{"compound": "CsAg2Cl3", "space_group": "Immm", "method": "r2SCAN+rVV10", "energy above the hull (EAH) [meV per atom]": 7, "cohesion energy [eV atom⁻¹]": 3.07, "ρ_calc [g/cm^3]": 4.58}
{"compound": "β-(In0.125Ga0.875)2O3/β-(Al0.125Ga0.875)2O3 heterojunction (substrate: β-(Al0.125Ga0.875)2O3(001))", "method": "a dielectric-dependent hybrid with spin–orbit coupling", "conduction-band offset (β-(Al0.125Ga0.875)2O3 minus β-(In0.125Ga0.875)2O3) [eV]": 0.395, "calculated Eg(β-(In0.125Ga0.875)2O3) [eV]": 4.898, "calculated Eg(β-(Al0.125Ga0.875)2O3) [eV]": 5.297}
{"compound": "tetragonal La₃O₄I", "space_group": "P4/mmm", "method": "PBEsol", "E_f [eV atom⁻¹]": -3.27}
{"compound": "SrNi2Al9", "space_group": "P6/mmm", "method": "r2SCAN", "remark": "metallic, and in good metals electrons carry most of the heat", "Wiedemann–Franz estimate of κe at room temperature [W/m-K]": 36, "Pugh ratio (K/G)": 1.60, "longitudinal sound velocity vL [km s⁻¹]": 6.75, "vt [km s⁻¹]": 3.94, "mean sound speed [km s⁻¹]": 4.37, "Debye temp. [K]": 501, "minimum lattice thermal conductivity [W/m-K]": 1.2}
{"compound": "Yb/AlSb(001) interface", "method": "r2SCAN with HSE06 band edges", "remark": "this method failed a lab check: a barrier's change between two contacts on one III–V crystal; this method failed a lab check: a barrier's change between two nitrides or other such compounds on Si or Ge", "n-type Schottky barrier height [eV]": 0.37, "p-type Schottky barrier height [eV]": 1.20}
{"compound": "trigonal In₂TeO₆ (indium tellurate)", "space_group": "P321", "system": "O self-interstitial", "method": "r2SCAN with HSE06 band edges", "unpaired electron count at charge +2": 0.00, "unpaired electron count at charge +1": 1, "unpaired electron count at charge 0": 0.00, "unpaired electron count at charge -2": 0.00}
{"compound": "rhombohedral BiScTe₃", "space_group": "R3m", "method": "r2SCAN+rVV10", "cell volume per atom [Å3/atom]": 32.3}
{"compound": "orthorhombic BaHOCl", "space_group": "Pnma", "system": "(010) surface, 7.1 Å film", "method": "r2SCAN", "calculated smallest direct gap [eV]": 5.059}
{"compound": "tetragonal SrPdCuSn₂", "space_group": "I4̄m2", "method": "r2SCAN", "spectral width of the hyperbolic regime [eV]": 0.00, "average interband ε₂ between 800 and 2500 nm": 15}
{"compound": "gurimite (barium orthovanadate)", "system": "Si on the vanadium site", "method": "r2SCAN with HSE06 band edges", "unpaired electron count at charge +1": 0.00, "unpaired electron count at charge 0": 1, "unpaired electron count at charge -1": 0.00}
{"compound": "Ba2Fe3O8", "space_group": "P-1", "system": "at 600 K", "method": "r2SCAN+U", "intragranular κ_lat along the a axis (grain size 100 nm) [W/m-K]": 1.9, "κL ∥ b (within one 100 nm grain) [W/m-K]": 1.9, "lattice thermal conductivity along the c axis within a single 100 nm grain [W/m-K]": 1.3}
{"compound": "triclinic Ag₃Zr₂F₁₄", "space_group": "P1̄", "method": "r2SCAN", "electric field gradient (EFG) Vzz at zirconium nuclei [×10²¹ V/m²]": -4.21, "ηQ(Zr)": 0.78, "absolute value of the nuclear quadrupole coupling constant of zirconium [MHz]": 17.9, "highest pure quadrupole resonance frequency of zirconium [MHz]": 4.91}
{"compound": "orthorhombic Y₃O₄Br", "space_group": "Cmcm", "system": "Cl on the O site, site 4c at 0 0.57 0.25", "method": "r2SCAN with HSE06 band edges", "remark": "further charges may be stable", "no-phonon line energy for hole trapping by the defect in charge state 0 [eV]": 4.87, "reorganization energy for hole capture by the q = 0 defect [eV]": 1.32, "PL peak position for radiative hole capture by the 0 charge state [eV]": 3.54, "300 K emission peak width (FWHM) for capture of a VBM hole by the 0 charge state [eV]": 0.66}
{"compound": "tetragonal Nb₃Au₂", "space_group": "I4/mmm", "system": "W on the Nb site (next to 2 Au and 12 Nb), 6.67% W", "method": "r2SCAN", "average DOS within approximately ±0.4 eV of the Fermi level [states/eV per atom]": 0.597}
{"compound": "Li2FeBr4", "space_group": "Cmmm", "method": "r2SCAN+U", "electron effective mass mn* (density of states) [m₀]": 10, "electron effective density of states (Nc) at room temperature [cm⁻³]": 8.5e+20, "energy distance to the next-lowest conduction band with the same spin orientation [eV]": 0.00, "hole effective mass mp* [m₀]": 8.9, "valence-band density-of-states effective mass [m₀]": 12, "valence band effective density of states Nv at room temperature [cm⁻³]": 1.1e+21}
{"compound": "monoclinic Li₆MnFe(CO₃)₂(PO₄)₂", "space_group": "Pm", "method": "r2SCAN+U shifted to the HSE06 gap", "b-axis refractive index at 589 nm": 1.60, "refractive index at 589 nm for light polarized at 34° to a": 1.67, "RI at 589 nm (27° from the c axis)": 1.69}
{"compound": "tetragonal KMgCl₃ (potassium magnesium chloride)", "space_group": "P4/mbm", "method": "r2SCAN", "mn* parallel to the (001) plane [m₀]": 0.44, "conduction-band effective mass along c [m₀]": 0.40}
{"compound": "tetragonal Sc₂MoRh₉", "space_group": "P4/mmm", "method": "r2SCAN", "CIELAB lightness L*": 86, "CIE 1976 a* coordinate": 0.00, "CIE b*": 7, "C* (CIELAB color)": 7}
{"compound": "monoclinic hafnium oxide", "space_group": "P2₁/c", "system": "C on the O site paired with Lu on the Hf site", "method": "PBE0", "metastable (0/-1) level relative to the valence band maximum [eV]": 3.86, "metastable (-1/-2) level relative to the valence band maximum [eV]": 3.82, "metastable (-2/-3) level relative to the valence band maximum [eV]": 3.81}
{"compound": "monoclinic Cs₃Bi₂NpS₆", "space_group": "C2/m", "method": "HSE06", "calculated minimum direct energy gap [eV]": 2.06}
{"compound": "Mg8Mn3O11", "space_group": "R-3m", "method": "r2SCAN+U", "rms vibrational amplitude of magnesium in the c direction at 298 K [Å]": 0.065, "r.m.s. amplitude of thermal vibration of Mg transverse to the c-axis at T = 298 K [Å]": 0.066, "rms vibrational amplitude of manganese in the c direction at 298 K [Å]": 0.068, "r.m.s. amplitude of thermal vibration of Mn transverse to the c-axis at T = 298 K [Å]": 0.070, "rms vibrational amplitude of oxygen in the c direction at 298 K [Å]": 0.067, "r.m.s. amplitude of thermal vibration of O transverse to the c-axis at T = 298 K [Å]": 0.067}
{"compound": "trigonal CaZn₂Sb₂", "space_group": "P3̄m1", "method": "r2SCAN+rVV10", "electric field gradient (EFG) Vzz at calcium nuclei [×10²¹ V/m²]": 0.171, "ηQ(Ca)": 0.00, "absolute value of the nuclear quadrupole coupling constant of calcium [MHz]": 0.168, "highest pure quadrupole resonance frequency of calcium [MHz]": 0.036, "electric field gradient (EFG) Vzz at zinc nuclei [×10²¹ V/m²]": 0.98, "ηQ(Zn)": 0.00}
{"compound": "CaSc2SiN4", "space_group": "Cmcm", "method": "r2SCAN", "hole effective mass along c [m₀]": 0.56, "mh* (∥ b) [m₀]": 0.59, "effective hole mass parallel to a [m₀]": 1.6}
{"compound": "TiNiPtGa", "space_group": "I-4m2", "method": "r2SCAN", "density of states at the Fermi energy [per eV per atom]": 0.15}
{"compound": "orthorhombic BaBiO(BO₃)", "space_group": "Pnma", "system": "neutral Ba vacancy, Ba-rich", "method": "r2SCAN", "variation of the total magnetic moment [μ_B]": 0.0}
{"compound": "monoclinic PdAg₄Au₃", "space_group": "C2/m", "method": "r2SCAN", "reflectance (λ = 450 nm) [%]": 53, "reflectance (λ = 550 nm) [%]": 64, "reflectance (λ = 633 nm) [%]": 72, "reflectance (λ = 650 nm) [%]": 74}
{"compound": "monoclinic Y₂Se₃ (yttrium(III) selenide)", "space_group": "P2₁/m", "method": "PBEsol", "transverse wave speed cT in a polycrystalline solid [km s⁻¹]": 1.987, "Debye temperature derived from elastic moduli [K]": 215.3}
{"compound": "CoMn(PO4)2", "space_group": "P1", "method": "r2SCAN+U", "E_f [eV atom⁻¹]": -2.11}
{"compound": "monoclinic SrAl₂TeO₆", "space_group": "C2/c", "method": "r2SCAN", "energy above the hull (EAH) [meV per atom]": 50, "cohesion energy [eV atom⁻¹]": 5.49, "ρ_calc [g/cm^3]": 4.35, "spin-orbit-corrected formation energy per atom [eV atom⁻¹]": -2.655}
{"compound": "orthorhombic CaCuAl", "space_group": "Pnma", "method": "r2SCAN", "reflectance (λ = 450 nm) [%]": 66, "reflectance (λ = 550 nm) [%]": 63, "reflectance (λ = 633 nm) [%]": 63, "reflectance (λ = 650 nm) [%]": 64}
{"compound": "orthorhombic ScPtZn", "space_group": "Cmcm", "system": "dilute-limit Mn incorporation", "method": "r2SCAN", "remark": "it replaces Sc; with a chemical potential of -1.69 eV for the replaced atom", "impurity solution energy relative to its pure element [eV]": -0.08}
{"compound": "monoclinic BaMg₃TiN₄", "space_group": "Cm", "system": "Al on the Ti site, in the growth that favours it most", "method": "r2SCAN with HSE06 band edges", "remark": "further charges may be stable", "formation energy at the VBM for charge state 0 [eV]": 1.39, "formation energy at the VBM for charge state -1 [eV]": 1.85}